With DFT (r2SCAN), we obtain for tetragonal CaIr$_{2}$Al$_{2}$ intermetallic (space group P4/mbm) a N(E$_{F}$) of 0.27 per eV per atom.
With DFT (r2SCAN), we obtain for orthorhombic Fe$_{2}$RhPt$_{5}$ intermetallic (space group Pbam) a N(E$_{F}$) of 0.63 per eV per atom.
With DFT (r2SCAN), we obtain for tetragonal yttrium rhodium iridium carbide YRh$_{2}$IrC (space group P4/mmm) a N(E$_{F}$) of 0.15 per eV per atom.
Calculations on Au3Zn8 (space group C2/m) with DFT (r2SCAN) yield a N(E$_{F}$) of 0.17 per eV per atom.
With DFT (r2SCAN), we obtain for hexagonal magnesium cobalt silicide Mg$_{2}$Co$_{3}$Si (space group P6$_{3}$/mmc) a N(E$_{F}$) of 0.62 per eV per atom.
Calculations on monoclinic Y$_{6}$CoPd$_{2}$ intermetallic (space group P2$_{1}$/c) with DFT (r2SCAN) yield a N(E$_{F}$) of 0.88 per eV per atom.
Calculations on rhombohedral TaNi$_{4}$Al$_{3}$ intermetallic (space group R$\bar{3}$m) with DFT (r2SCAN) yield a N(E$_{F}$) of 0.51 per eV per atom.
Calculations on La4Pd3Si (space group Pmm2) with DFT (r2SCAN) yield a N(E$_{F}$) of 0.72 per eV per atom.
Calculations on Ca2MgRh5Si2 (space group P4/mbm) with DFT (r2SCAN) yield a N(E$_{F}$) of 0.37 per eV per atom.
With DFT (r2SCAN), we obtain for Ti4Al5 (space group I4/mmm) a N(E$_{F}$) of 0.73 per eV per atom.
With DFT (r2SCAN), we obtain for hexagonal Y$_{3}$Rh$_{9}$Si$_{2}$Bi$_{3}$ (space group P$\bar{6}$2m) a N(E$_{F}$) of 0.41 per eV per atom.
Calculations on tetragonal strontium ruthenium tin boride SrRu$_{2}$Sn$_{2}$B (space group P4/mmm) with DFT (r2SCAN) yield a N(E$_{F}$) of 0.33 per eV per atom.
With DFT (r2SCAN), we obtain for cubic vanadium gold germanide V$_{6}$AuGe (space group Pm$\bar{3}$) a N(E$_{F}$) of 1.10 per eV per atom.
With DFT (r2SCAN), we obtain for trigonal SrCaZn$_{2}$Sn$_{2}$ intermetallic (space group P$\bar{3}$m1) a N(E$_{F}$) of 0.10 per eV per atom.
With DFT (r2SCAN), we obtain for orthorhombic Zr$_{2}$TiZn$_{2}$ intermetallic (space group Cmmm) a N(E$_{F}$) of 0.94 per eV per atom.
With DFT (r2SCAN), we obtain for tetragonal SrPdAuGa$_{2}$ intermetallic (space group P4/nmm) a N(E$_{F}$) of 0.47 per eV per atom.
With DFT (r2SCAN), we obtain for orthorhombic niobium cobalt arsenide NbCoAs$_{2}$ (space group Pnma) a N(E$_{F}$) of 0.50 per eV per atom.
With DFT (r2SCAN), we obtain for orthorhombic CaIr$_{2}$In$_{3}$ intermetallic (space group Cmcm) a N(E$_{F}$) of 0.53 per eV per atom.
With DFT (r2SCAN), we obtain for Y2IrPtIn4 (space group Amm2) a N(E$_{F}$) of 0.51 per eV per atom.
With r²SCAN+rVV10, we obtain for monoclinic Nb$_{2}$PtSe$_{2}$S$_{4}$ (space group C2/m) a N(E$_{F}$) of 0.13 per eV per atom.
With DFT (r2SCAN), we obtain for Hf3Ni2Zn (space group P4/mmm) a N(E$_{F}$) of 0.86 per eV per atom.
With DFT (r2SCAN), we obtain for orthorhombic Hf$_{2}$Ni$_{3}$Al$_{5}$ intermetallic (space group Cmc2$_{1}$) a N(E$_{F}$) of 0.37 per eV per atom.
Calculations on tetragonal iron germanide Fe$_{4}$Ge (space group I4/m) with DFT (r2SCAN) yield a N(E$_{F}$) of 0.54 per eV per atom.
With DFT (r2SCAN), we obtain for hexagonal Ti$_{2}$NiZn$_{3}$ intermetallic (space group P6/mmm) a N(E$_{F}$) of 0.60 per eV per atom.
With DFT (r2SCAN), we obtain for TiV2Ga (space group Cmcm) a N(E$_{F}$) of 0.98 per eV per atom.
Calculations on hexagonal rubidium scandium selenide Rb$_{6}$ScSe$_{4}$ (space group P6$_{3}$mc) with r²SCAN+rVV10 yield a N(E$_{F}$) of 0.14 per eV per atom.
With DFT (r2SCAN), we obtain for HoBe13 (space group Fm-3c) a N(E$_{F}$) of 0.17 per eV per atom.
Calculations on YMnRuP2 (space group I-4m2) with DFT (r2SCAN) yield a N(E$_{F}$) of 0.53 per eV per atom.
Calculations on monoclinic vanadium tungsten arsenide VWAs$_{4}$ (space group Cm) with DFT (r2SCAN) yield a N(E$_{F}$) of 0.27 per eV per atom.
With DFT (r2SCAN), we obtain for tetragonal strontium palladium arsenide Sr$_{2}$Pd$_{5}$As$_{2}$ (space group P4/mmm) a N(E$_{F}$) of 0.40 per eV per atom.
Calculations on PrCo2Ga8 (space group Pbam) with DFT (r2SCAN) yield a N(E$_{F}$) of 0.31 per eV per atom.
With DFT (r2SCAN), we obtain for monoclinic sodium palladium iridium oxide Na$_{4}$Pd$_{3}$IrO$_{8}$ (space group C2/m) a N(E$_{F}$) of 0.071 per eV per atom.